First-principles data

We ran r2SCAN on LaIr2SnSb in P4/nmm and found that its σ_abs/V for a small spherical nanoparticle in water at λ = 400–700 nm is 16 μm²/μm³ and its σ_abs/V for a small spherical nanoparticle in water at λ = 700–1350 nm is 7.4 μm²/μm³.
We ran HSE06 with r²SCAN's spin-orbit shift on 1L-MoSTe/1L-HfS2 (remark: unreliable, as it has next to no gap) and found that its calculated bandgap of HfS2 is 2.01 eV and its calculated bandgap of MoSTe is 1.49 eV.
When Au2Mg2Ba in No. 139 is calculated with PBEsol with spin–orbit coupling, the a-axis plasma energy is 4.5 eV and the plasma energy along the c axis is 4.2 eV.
We ran r2SCAN on UBaPO2 in No. 63 and found that its average QTAIM atomic volume of Ba is 24.6 Å^3, its average QTAIM atomic volume of U is 18.4 Å^3, its average QTAIM atomic volume of P is 30.6 Å^3 and its average QTAIM atomic volume of O is 15.2 Å^3.
When TaBiBa4O8 in No. 65 is calculated with HSE06, the calculated band-gap energy is 3.22 eV.
When Ba3GdRe2O9 in P63/mmc (at 300 K) is calculated with r2SCAN, the median mean free path of heat carriers is 11 nm, the thermal-conductivity-weighted median phonon group velocity is 2.2 km/s and the median lifetime of heat-carrying phonons is 4.6 ps.
We ran r2SCAN on Ru2MgBaGe2 in No. 99 and found that its average QTAIM atomic volume of Ba is 28.9 Å^3, its average QTAIM atomic volume of Mg is 12.2 Å^3, its average QTAIM atomic volume of Ru is 21.2 Å^3 and its average QTAIM atomic volume of Ge is 24.4 Å^3.
When NdP5 in No. 11 is calculated with r2SCAN, the 1D u_rms(Nd) at 0 K is 0.036 Å and the 1D u_rms(P) at 0 K is 0.050 Å.